First-principles data

Ca2Zn7Al (P-4m2); DFT (r2SCAN); per-atom electron population of the occupied Zn(3d) states: 10; mean energy of the filled zinc 3d states measured from the Fermi level: -7.47 eV; per-atom electron population of the occupied Al(3p) states: 3.4; mean energy of the filled aluminum 3p states measured from the Fermi level: -2.71 eV